Compound & Space group & Case & Functional & Remark & Result & expt. \\
\hline
Sn3Ge2Sb2Te8 & P-3m1 & - & HSE & - & computed band gap 0.5 eV & - \\
rhombohedral NbRuNa2O6 & No. 148 & - & r²SCAN & - & largest atomic moment 1.58 μB; magnetisation 0.28 T & - \\
monoclinic WCoMgCl7 & No. 12 & - & r2SCAN+U+rVV10 & - & density 3.78 g/cm³; energy above competing phases 17 meV/atom & - \\
silicon-II & - & - & PBEsol+SOC & - & density of states within about 0.2 eV of the Fermi level 0.353 states/eV per atom; mean Fermi velocity 12.82 10⁵ m/s & - \\
tetragonal TlMn2AsTe & No. 107 & double counting: following, kelvin: 600 & PBEsol+DMFT at 600 K & - & magnetic ions' share of the states at the poorer edge of the gap by DMFT, taken as 0 if there is no gap or a wide band sets it 26 % & - \\
tetragonal Cu2AgNi & No. 139 & - & optB88-vdW & doubtful & density of states within about 0.2 eV of the Fermi level 0.444 states/eV per atom & - \\
Li2RhGa & Fm-3m & - & r²SCAN & - & energy of formation -0.3 eV/atom & - \\
cubic aluminum & No. 225 & +1% uniaxial strain along [110] & GGA-PBE & - & computed band gap 0.0 eV & unstrained Al (Fm-3m): band gap = 0 eV (a metal, no gap) \\
orthorhombic Ge2NCl & No. 31 & 2D slab, 2 layers & HSE06@PBE & - & surface ionization energy 5.7 eV & - \\
rhombohedral lutetium iodide & No. 148 & - & HSE06+D3 & - & energy of formation -1.5 eV/atom & formation enthalpy = -133.2 kcal/mol (hexagonal) \\
YScSi2 & Amm2 & - & the RPA on formation and cohesion (on PBEsol's orbitals) & - & formation energy by the RPA -0.82 eV per atom; cohesive energy by the RPA 4.91 eV per atom & - \\
monoclinic CuLa4Te8 & No. 6 & - & r2SCAN+rVV10 & - & spin polarisation of the current, negative for the minority spin 0.0 %; root-mean-square Fermi velocity 14.06 10⁵ m/s; lowest plasma frequency of any direction 0.11 eV; resistivity times mean free path 66.0 10⁻¹⁶ Ω m²; resistivity times mean free path, along the best axis 22.0 10⁻¹⁶ Ω m²; highest plasma frequency 5.60 eV & - \\